Simulation summary

ZrPd2Ag [I4/mmm, No. 139] | PBEsol+DMFT | Sommerfeld coefficient: 3.884 mJ/(mol K²)
Ta3Nb [Fm-3m, No. 225] | PBEsol+DMFT | Sommerfeld coefficient: 13.036 mJ/(mol K²)
CaVNiAs2 [I-4m2, No. 119], in the SrVNiAs2 lattice | PBEsol+DMFT | Sommerfeld coefficient: 35.985 mJ/(mol K²)
ZrRu2N [P4/nmm] | PBEsol+DMFT | Sommerfeld coefficient: 15.808 mJ/(mol K²)
YCo2Si [Cmcm, No. 63] | PBEsol+DMFT | Sommerfeld coefficient: 9.340 mJ/(mol K²)
TiFe2Zn [P4/mmm, No. 123], in the TiFe2Cd lattice | PBEsol+DMFT | Sommerfeld coefficient: 67.16 mJ/(mol K²)
Ir3PtRh4 [R-3m] | PBEsol+DMFT | Sommerfeld coefficient: 26.440 mJ/(mol K²)
SrLaRu2Ge2 [P4mm, No. 99] | PBEsol+DMFT | Sommerfeld coefficient: 12.546 mJ/(mol K²)
LaPdNi4 [Cmmm, No. 65] | PBEsol+DMFT | Sommerfeld coefficient: 44.226 mJ/(mol K²)
PdSi2 [I4/mcm, No. 140] | PBEsol+DMFT | Sommerfeld coefficient: 2.523 mJ/(mol K²)
Hf2RhZn [Fm-3m, No. 225] | PBEsol+DMFT | Sommerfeld coefficient: 10.124 mJ/(mol K²)
MgMnZn2N [P4/mmm, No. 123], in the MgMnNi2N lattice | PBEsol+DMFT | Sommerfeld coefficient: 32.775 mJ/(mol K²)